DFT results

According to r2SCAN, Cd4HgTe5 (R3m) (+3% shear strain between [11-20] and [0001]) has a mean nearest-neighbour distance of 2.836 Å, a shortest Hg–X distance (X in the first shell) of 2.840 Å and a longest center-to-vertex distance in the Hg coordination polyhedron of 2.850 Å. At the rVV10 level, rhombohedral In3Te4 (R-3m, rhombohedral) (+1% equibiaxial strain in (0001), other strain components zero) shows a mean nearest-neighbour distance of 3.023 Å, a shortest Te–X distance (X in the first shell) of 2.954 Å and a longest center-to-vertex distance in the Te coordination polyhedron of 3.303 Å. At the PBEsol level, a (0 0 1)-oriented tetragonal NiBi2O6 surface (P4_2/mnm, tetragonal) (t_film = 19.5 Å) shows a mean nearest-neighbour distance of 1.972 Å, a film thickness (nucleus to nucleus) of 17.79 Å and a shortest interatomic distance d_min of 1.815 Å. At the r2SCAN level, monoclinic In5PAs2Sb2 (C2/m, monoclinic) ([001]–[010] shear strain: +6.75%) shows a mean nearest-neighbour distance of 2.789 Å, a shortest Sb–X distance (X in the first shell) of 2.914 Å and a longest center-to-vertex distance in the Sb coordination polyhedron of 3.329 Å. At the r²SCAN+D3(BJ) level, an atomically thin sheet of trigonal TaFeTe2 (P3m1, trigonal) (2 ML) shows a mean nearest-neighbour distance of 2.545 Å, a distance between the outermost atomic planes of 10.41 Å and a mean interlayer distance of 6.844 Å. At the r2SCAN level, rhombohedral Ag3Pd3Sn2 (R3m, rhombohedral) ([0001]–[1-100] shear strain: +4.5%) shows a mean nearest-neighbour distance of 2.768 Å, a shortest Sn–X distance (X in the first shell) of 2.745 Å and a longest center-to-vertex distance in the Sn coordination polyhedron of 3.374 Å. According to HSE06, rhombohedral nickel carbodiimide (R-3m, rhombohedral) (-4.5% equibiaxial strain in (0001), other strain components zero) has a mean nearest-neighbour distance of 1.426 Å, a shortest Ni–X distance (X in the first shell) of 2.063 Å and a longest center-to-vertex distance in the Ni coordination polyhedron of 2.063 Å. At the r2SCAN level, MgZn7O8 (Cm) (+1.6% biaxial strain in the (100) plane, other dimensions held) shows a mean nearest-neighbour distance of 1.992 Å, a shortest O–X distance (X in the first shell) of 1.980 Å and a longest center-to-vertex distance in the O coordination polyhedron of 2.011 Å. At the r2SCAN level, monoclinic Ga3AlAsSb3 (Cm, monoclinic) (same cell size and shape as Ga3AlPSb3) shows a mean nearest-neighbour distance of 2.536 Å and an As-site bond length averaged over the 4 nearest neighbours of 2.484 Å. At the r2SCAN level, tetragonal Rb2MgI4 (I4/mmm, tetragonal) (same cell size and shape as Cs2MgI4) shows a mean nearest-neighbour distance of 3.219 Å and a Rb-site bond length averaged over the 9 nearest neighbours of 4.035 Å. According to PBEsol, BaRhGa (P4/nmm) (on the lattice of SrRhGa) has a mean nearest-neighbour distance of 2.728 Å and a Ba-site bond length averaged over the 9 nearest neighbours of 3.279 Å. According to r2SCAN, tetragonal Sr3Fe2O4Br2 (I4/mmm, tetragonal) (same cell size and shape as Sr3Fe2O4Cl2) has a mean nearest-neighbour distance of 2.364 Å and a Br-site bond length averaged over the 14 nearest neighbours of 3.346 Å. At the r2SCAN level, tetragonal HfNi3Zn4 (I4/mmm, tetragonal) (same cell size and shape as HfTi3Zn4) shows a mean nearest-neighbour distance of 2.780 Å and a Ni-site bond length averaged over the 12 nearest neighbours of 2.828 Å. According to PBEsol, TlCoCl3 (P63/mmc) (spins up-up-down-down) has a mean nearest-neighbour distance of 2.576 Å. According to r2SCAN, orthorhombic In2Ga3As2Bi3 (Imm2, orthorhombic) (+1.5% equibiaxial strain in (001), other strain components zero) has a mean nearest-neighbour distance of 2.695 Å, a shortest In–X distance (X in the first shell) of 2.696 Å and a longest center-to-vertex distance in the In coordination polyhedron of 2.898 Å. According to r2SCAN, a (1 0 0)-oriented orthorhombic Au5Ag surface (Cmmm, orthorhombic) (t_film = 12.4 Å) has a mean nearest-neighbour distance of 2.873 Å, a film thickness (nucleus to nucleus) of 10.39 Å and a shortest interatomic distance d_min of 2.851 Å. According to r2SCAN, Ba2TaGeO6 (P4/mmm) (on the lattice of Ba2TaSnO6) has a mean nearest-neighbour distance of 2.198 Å and a Ge-site bond length averaged over the 6 nearest neighbours of 2.134 Å. According to r2SCAN, orthorhombic NbNiAl2 (Pmmn, orthorhombic) (same cell size and shape as NbNiCu2) has a mean nearest-neighbour distance of 2.357 Å and an Al-site bond length averaged over the 12 nearest neighbours of 2.619 Å. According to PBEsol, a (10-10)-oriented trigonal Fe6Co5Ni surface (P-3m1, trigonal) (t_film = 6.9 Å) has a mean nearest-neighbour distance of 2.315 Å, a film thickness (nucleus to nucleus) of 5.507 Å and a shortest interatomic distance d_min of 2.255 Å. According to r2SCAN, rhombohedral In5Al2P4As3 (R3m, rhombohedral) (same cell size and shape as Ga5Al2P4As3) has a mean nearest-neighbour distance of 2.372 Å and an In-site bond length averaged over the 4 nearest neighbours of 2.436 Å. According to PBEsol, rock-salt SnTe (Fm-3m) (-2.25% uniaxial strain along [001], other dimensions held) has a mean nearest-neighbour distance of 3.072 Å, a shortest Te–X distance (X in the first shell) of 3.072 Å and a longest center-to-vertex distance in the Te coordination polyhedron of 3.142 Å. According to HSE06+D3, thiourea (CH4N2S) (Pnma, orthorhombic) (uniaxially strained by +2.4% along [001], zero transverse strain) has a mean nearest-neighbour distance of 1.139 Å, a shortest S–X distance (X in the first shell) of 1.705 Å and a longest center-to-vertex distance in the S coordination polyhedron of 1.705 Å. At the r2SCAN level, a (0 0 1)-oriented aluminum surface (t_film = 10.0 Å) shows a mean nearest-neighbour distance of 2.820 Å, a film thickness (nucleus to nucleus) of 8.082 Å and a shortest interatomic distance d_min of 2.820 Å. According to PBEsol, the (10-10) surface of CoV (P63/mmc) (4.1 Å film) has a mean nearest-neighbour distance of 2.244 Å, a film thickness (nucleus to nucleus) of 2.688 Å and a shortest interatomic distance d_min of 2.209 Å. At the PBEsol level, BaLiSi (P63/mmc) (on the lattice of BaZnSi) shows a mean nearest-neighbour distance of 2.812 Å and a Li-site bond length averaged over the 3 nearest neighbours of 2.483 Å. According to r²SCAN+D3(BJ), ZrSHCl (R3m) (+2.4% uniaxial strain along [1-100], other dimensions held) has a mean nearest-neighbour distance of 2.319 Å, a shortest Cl–X distance (X in the first shell) of 2.638 Å and a longest center-to-vertex distance in the Cl coordination polyhedron of 2.730 Å. At the r2SCAN level, tetragonal MgRh2NiC (P4/mmm, tetragonal) (-2.4% equibiaxial strain in (110), other strain components zero) shows a mean nearest-neighbour distance of 2.077 Å, a shortest Mg–X distance (X in the first shell) of 2.714 Å and a longest center-to-vertex distance in the Mg coordination polyhedron of 2.860 Å. At the PBEsol level, a sheet of GeSb2Te4 (+1% uniaxial strain along a shortest lattice vector) shows a mean nearest-neighbour distance of 2.943 Å, a distance between the outermost atomic planes of 10.88 Å, a shortest Ge–X distance (X in the first shell) of 2.789 Å, a longest center-to-vertex distance in the Ge coordination polyhedron of 2.802 Å and an in-plane transverse strain of -0.233 %. At the PBEsol level, MgSn2As2 (Cmc21) (+2% uniaxial strain along [100], other dimensions held) shows a mean nearest-neighbour distance of 2.776 Å, a shortest As–X distance (X in the first shell) of 2.696 Å and a longest center-to-vertex distance in the As coordination polyhedron of 3.122 Å. According to PBEsol, a (1 1 0)-oriented orthorhombic CrIrCo2 surface (Cmcm, orthorhombic) (t_film = 8.8 Å) (remark: doubtful) has a mean nearest-neighbour distance of 2.421 Å, a film thickness (nucleus to nucleus) of 7.233 Å and a shortest interatomic distance d_min of 2.365 Å. At the r2SCAN level, the (110) surface of MnFe2Ni2 (P4/mmm) (3.5 Å film) shows a mean nearest-neighbour distance of 2.429 Å, a film thickness (nucleus to nucleus) of 2.168 Å and a shortest interatomic distance d_min of 2.382 Å. At the r2SCAN level, triclinic Pd10SeS7 (P1, triclinic) (uniaxially strained by +2% along [010], zero transverse strain) shows a mean nearest-neighbour distance of 2.362 Å, a shortest Pd–X distance (X in the first shell) of 2.331 Å and a longest center-to-vertex distance in the Pd coordination polyhedron of 2.754 Å.